When RbKMgH4 (space group I4mm) (at 20 GPa) is calculated with DFT (PBEsol), the lowest optical phonon at the zone centre (negative if imaginary) is 119.0 cm⁻¹, the mean electronic relative permittivity is 3.790, the long-wavelength refractive index (mean over directions) is 1.947 and the birefringence (extraordinary less ordinary index) is -0.015.

When triclinic LiF2 (space group P-1) is calculated with DFT (PBEsol), the lowest optical phonon at the zone centre (negative if imaginary) is 74.34 cm⁻¹, the mean electronic relative permittivity is 2.687 and the long-wavelength refractive index (mean over directions) is 1.639.

We ran DFT-LDA on CaPN (space group P21/m) and found that its lowest optical phonon at the zone centre (negative if imaginary) is 117.3 cm⁻¹.

When monoclinic Ir2PtCuAl2 (space group C2) is calculated with DFT (PBEsol), the lowest optical phonon at the zone centre (negative if imaginary) is 79.50 cm⁻¹, the electron-phonon coupling constant λ is 0.291 and the electrons' mean free path at 300 K is 9.467 nm.

We ran PET-OMAD-S (machine-learned potential) on orthorhombic ordered Hg0.2Cd0.8Se0.8Te0.2 (space group Imm2) and found that its lowest optical phonon at the zone centre (negative if imaginary) is 24.05 cm⁻¹.

We ran PET-OMAD-S (machine-learned potential) on tetragonal Pb2CaSbBr2Cl (space group P4/mmm) and found that its lowest optical phonon at the zone centre (negative if imaginary) is 19.78 cm⁻¹.

When monoclinic PbCdSn2Se4 (space group C2/m) (+1.5% biaxial strain parallel to (010)) is calculated with DFT (PBEsol), the lowest optical phonon at the zone centre (negative if imaginary) is 27.29 cm⁻¹.

We ran DFT (PBEsol) on tetragonal CuInSiS4 (space group I-4) (-1% biaxial strain parallel to (001)) and found that its lowest optical phonon at the zone centre (negative if imaginary) is 84.15 cm⁻¹, its mean electronic relative permittivity is 7.221 and its long-wavelength refractive index (mean over directions) is 2.687.

When orthorhombic NiAgCu3 (space group Imm2) (+1.5% biaxial strain parallel to (001)) is calculated with DFT (PBEsol), the lowest optical phonon at the zone centre (negative if imaginary) is 99.65 cm⁻¹.

We ran hybrid DFT (HSE06) on BaSbAsO6 (space group P312) (at 8 GPa) and found that its lowest optical phonon at the zone centre (negative if imaginary) is 112.6 cm⁻¹.

When trigonal BaSi2 (space group P-3m1) (+2.4% uniaxial strain along [0001]) is calculated with PET-OMat-S (machine-learned potential), the lowest optical phonon at the zone centre (negative if imaginary) is 145.4 cm⁻¹.

We ran DFT (PBEsol) on Be2Si2P3As (space group C2) and found that its lowest optical phonon at the zone centre (negative if imaginary) is 152.8 cm⁻¹.

When trigonal FrAg3S2 (space group P-3m1) is calculated with PET-MAD-S 1.6 (machine-learned potential) (remark: doubtful: it relaxed to a cell whose proportions differ from the given one's by over 8%), the lowest optical phonon at the zone centre (negative if imaginary) is 42.95 cm⁻¹.

When scheelite ScVO4 is calculated with DFT (r2SCAN), the lowest optical phonon at the zone centre (negative if imaginary) is 184.7 cm⁻¹.

We ran DFT (PBEsol) on trigonal CoAu2In2 (space group P3m1) and found that its lowest optical phonon at the zone centre (negative if imaginary) is 65.32 cm⁻¹.

When monoclinic YInGe2O7 (space group C2) (-2% biaxial strain parallel to (001)) is calculated with DFT (PBEsol), the lowest optical phonon at the zone centre (negative if imaginary) is 41.59 cm⁻¹, the mean electronic relative permittivity is 3.757 and the long-wavelength refractive index (mean over directions) is 1.938.

When trigonal Ga3Al2BP6 (space group P3m1) is calculated with hybrid DFT (HSE06), the lowest optical phonon at the zone centre (negative if imaginary) is 57.83 cm⁻¹.

We ran DFT (PBEsol) on tetragonal ordered In0.5Al0.5P (space group P-4m2) (biaxially strained by +3% in the (100) plane, cell otherwise fixed) and found that its lowest optical phonon at the zone centre (negative if imaginary) is 63.16 cm⁻¹.

When monoclinic LaY3Pd4O10 (space group Pm) (-1.2% biaxial strain parallel to (001)) is calculated with DFT (r2SCAN), the lowest optical phonon at the zone centre (negative if imaginary) is 99.75 cm⁻¹, the mean electronic relative permittivity is 6.512 and the long-wavelength refractive index (mean over directions) is 2.552.

We ran DFT (PBEsol) on tetragonal Rb2TiWN4 (space group I-4) and found that its lowest optical phonon at the zone centre (negative if imaginary) is 51.41 cm⁻¹, its mean electronic relative permittivity is 6.852 and its long-wavelength refractive index (mean over directions) is 2.618.

We ran DFT (r2SCAN) on CaRh2ZnSi (space group I4mm) (at 5 GPa) and found that its lowest optical phonon at the zone centre (negative if imaginary) is 143.0 cm⁻¹.

When tetragonal NbRuCo2 (space group P4/mmm) (strained +4.5% in shear between [001] and [110]) is calculated with DFT (PBEsol), the lowest optical phonon at the zone centre (negative if imaginary) is 155.6 cm⁻¹.

When trigonal ordered BeZn2S2.5Se0.5 (space group P3m1) is calculated with DFT (PBEsol), the lowest optical phonon at the zone centre (negative if imaginary) is 41.86 cm⁻¹, the mean electronic relative permittivity is 6.033, the long-wavelength refractive index (mean over directions) is 2.456 and the birefringence (extraordinary less ordinary index) is 0.031.

We ran hybrid DFT (HSE06) on Cd5STe4 (space group R3m) and found that its lowest optical phonon at the zone centre (negative if imaginary) is 22.55 cm⁻¹.